DFT results

At the r2SCAN with HSE06 band edges level, Pd3Sn on Si(001) (remark: this method failed its lab check) shows an electron injection barrier of 0.55 eV and a hole injection barrier of 0.57 eV.